Computed values

Mg2IrSi2 (magnesium iridium silicide) (P4/mbm) by PET-OMAD-S (machine-learned potential) (remark: without LO-TO splitting) → maximum zone-center phonon frequency (no LO-TO splitting) 456 1/cm
Y3Mg2TiS8 (yttrium magnesium titanium sulfide) (R-3m), temp. 600 K by r2SCAN → frequency below which phonons contribute 50% of κL in 100 nm grains 58 1/cm, frequency below which phonons contribute 90% of κL in 100 nm grains 151 1/cm